We ran r2SCAN shifted to the HSE06 gap on orthorhombic RuSeS (Pmn21, no. 31) and found that its calculated onset energy in excess of the band gap Eg is 0.58 eV, its threshold energy for direct absorption of 10 per micrometer is 2.34 eV, its direct optical absorption coefficient α at λ = 589 nm is 0.86 per μm and its η_max of an ideal 0.5 μm thick solar cell (direct transitions only) is 13.6 %.

We ran r2SCAN meta-GGA on orthorhombic ScPtGaAl (Cmc21, no. 36) and found that its Ga 4p PDOS per atom integrated over occupied states is 2.5, its centroid of the occupied Ga 4p PDOS (EF = 0) is -3.34 eV, its Al 3p PDOS per atom integrated over occupied states is 2.3 and its centroid of the occupied Al 3p PDOS (EF = 0) is -3.49 eV.

When tetragonal La2RhIr3Si4 (P-4m2, no. 115) is calculated with r2SCAN meta-GGA, the NN Ir–Si separation is 2.41 Å, the NN Rh–Si separation is 2.41 Å and the NN La–Si separation is 3.21 Å.

When tetragonal VGe2 (I4/mmm, no. 139) (+3.6% shear strain between [001] and [110]) is calculated with PET-MAD-S 1.6 (machine-learned potential), the lowest zone-center optical phonon frequency (negative if imaginary) is 172.9 cm-1.

We ran r2SCAN+rVV10 on Li2SrNpBr8 (P-1) and found that its total magnetic moment per atom is 0.2 μB/atom.

We ran r2SCAN meta-GGA on orthorhombic Cs12ScIr3F28 (Immm, no. 71) and found that its formation enthalpy is -2.7 eV atom⁻¹.

When monoclinic Y2CrCoSi2C (Cm, no. 8) is calculated with r2SCAN meta-GGA, the worst-axis resistivity scaling figure of merit ρ0 × λ is 57.3 ×10⁻¹⁶ Ω m² and the current spin polarisation P is 73 %.

We ran r2SCAN+rVV10 on C9H14EuN3O10S3 (P-1) and found that its energy above the convex hull is 143 meV atom⁻¹, its cohesive energy Ec is 4.67 eV atom⁻¹ and its mass density is 2.33 g/cc.

When tetragonal Pd3Zn2 (P4/mmm, no. 123) is calculated with r2SCAN meta-GGA, the Fermi-level density of states is 0.28 per eV per atom.

When tetragonal Sc3Cu2Al (P4/mmm, no. 123) is calculated with r2SCAN meta-GGA, the NN Sc–Cu separation is 2.77 Å and the NN Sc–Al separation is 2.93 Å.

When TiIrAl5 (P4/mmm) is calculated with r2SCAN meta-GGA, the formation enthalpy is -0.6 eV atom⁻¹.

When hexagonal BaI2 is calculated with r2SCAN+rVV10, the averaged Ba self-IFC is 48 N/m and the averaged I self-IFC is 41 N/m.